When BaNb₃O₆ (space group R3m) is calculated with r2SCAN (remark: doubtful: this method may have relaxed the cell to another structure than the given one), the unit cell volume (hexagonal axes, 30 atoms) is 372.6 Å³ and the volume per atom is 12.42 Å³. When Ge5C3 (space group P3m1) is calculated with PET-OMat-S (machine-learned potential), the cell volume V (8 atoms) is 117.5 Å³. When NiCuAl₂ (space group P4/mmm) is calculated with PBE, the unit cell volume is 50.73 Å³ and the number of formula units Z is 1. When HfZrPtP (space group P2₁/m) is calculated with MACE-MPA-0 (machine-learned potential), the cell volume (8 atoms) is 143.4 Å³. When Fe₂Pt₃Co (space group C2/m) is calculated with EAM (force field), the unit cell volume (Z = 2) is 154.1 Å³ and the volume per atom is 12.84 Å³. When ordered Ga₀.₆₂₅Al₀.₃₇₅N (space group P3m1) is calculated with PBEsol, the unit cell volume (16 atoms) is 176.4 Å³. We ran LDA on MgCd₂ZnTe₄ (space group P4̄2m) and found that its unit cell volume (8 atoms) is 252.9 Å³. We ran PET-OMAD-S (machine-learned potential) on cesium tetrabromopalladate(II) (space group I4/mmm) and found that its cell volume V (Z = 2) is 572.2 Å³. When Y₄GeSiC (space group Cmcm) is calculated with r2SCAN, the volume of the conventional unit cell (28 atoms) is 663.9 Å³. When InGa₃PSb₃ (space group P3m1) is calculated with PET-OMAD-S (machine-learned potential), the cell volume V is 222.0 Å³ and the number of formula units Z is 1. When Zn₄SSe₃ (space group Cm) is calculated with PBE0+SOC, the unit cell volume is 356.1 Å³ and the number of formula units Z is 2. We ran r2SCAN on Rb2BaOsO6 (space group R-3) and found that its unit-cell volume (hexagonal axes, Z = 3) is 528.6 Å³. When TiCoPt (space group Cmcm) is calculated with r2SCAN, the unit cell volume (Z = 4) is 165.0 Å³ and the volume per atom is 13.75 Å³. We ran LDA on cobalt monoboride (space group Pnma) and found that its unit cell volume is 58.69 Å³, its number of atoms in the cell is 8 and its volume per atom is 7.336 Å³. When In₅AlN₅As (space group P3m1) is calculated with PBEsol, the unit-cell volume is 194.9 Å³ and the number of formula units Z is 1. We ran r2SCAN+D3(BJ) on Tl₄Ga₄Se₇Te (space group P3m1) and found that its unit cell volume is 450.8 Å³ and its number of formula units Z is 1. When La₃Cu₂Li₄ (space group C2/m) is calculated with PBEsol, the cell volume is 428.7 Å³ and the number of formula units Z is 2. When aluminium chloride (space group C2/m) is calculated with revPBE+D3, the volume of the conventional unit cell is 351.8 Å³ and the number of atoms in the cell is 16. When YTlBr₄ (space group Cmmm) is calculated with PET-MAD-S 1.6 (machine-learned potential), the cell volume is 477.4 Å³ and the number of atoms in the cell is 12. We ran PBEsol on Cu2PSe4 (space group I-42m) and found that its volume of the conventional unit cell is 302.0 Å³, its number of formula units Z is 2 and its volume per atom is 21.57 Å³. When LaMg₅P₄ (space group P3̄m1) is calculated with r2SCAN, the cell volume is 208.9 Å³ and the number of formula units Z is 1. When C36 MgNi₂ is calculated with r2SCAN, the unit cell volume is 306.7 Å³ and the number of formula units Z is 8. We ran PBE on YInN₂ (space group R3̄m) and found that its cell volume V (hexagonal axes, Z = 3) is 165.8 Å³. We ran LDA on Mn₆SiSnC₂ (space group P4/mmm) and found that its unit cell volume is 105.8 Å³ and its number of formula units Z is 1.